Simulation summary

- VW6Mo (space group Cmmm): r2SCAN meta-GGA real part of the relative permittivity at 633 nm -0.22, ε″(633 nm) 25
- BaEuAg2S2F2 (space group P4mm): r2SCAN meta-GGA real part of the relative permittivity at 633 nm 5.7, ε″(633 nm) 0.39
- MgIrCuZn (space group F-43m): r2SCAN meta-GGA real part of the relative permittivity at 633 nm -10, ε″(633 nm) 15
- YScPtZn (space group F-43m): r2SCAN meta-GGA real part of the relative permittivity at 633 nm -4.6, ε″(633 nm) 7.2
- Cr2Ni9Al (space group P4/mmm): r2SCAN meta-GGA real part of the relative permittivity at 633 nm -13, ε″(633 nm) 35
- AgAu6In (space group Amm2): r2SCAN meta-GGA real part of the relative permittivity at 633 nm -13, ε″(633 nm) 7.6
- VAl (space group Pmma): r2SCAN meta-GGA real part of the relative permittivity at 633 nm 1.6, ε″(633 nm) 21
- Rh4Sb (space group I4/m): r2SCAN meta-GGA real part of the relative permittivity at 633 nm -20, ε″(633 nm) 36
- VCr3Mn4 (space group Pmmm): r2SCAN meta-GGA real part of the relative permittivity at 633 nm 6.0, ε″(633 nm) 15
- Mg6Ir7Al16 (space group Fm-3m): r2SCAN meta-GGA real part of the relative permittivity at 633 nm -2.5, ε″(633 nm) 13
- Sr2PtCuP2 (space group P-6m2): r2SCAN meta-GGA real part of the relative permittivity at 633 nm 3.3, ε″(633 nm) 5.9
- Hf6TaIn5 (space group Cmmm): r2SCAN meta-GGA real part of the relative permittivity at 633 nm 3.9, ε″(633 nm) 21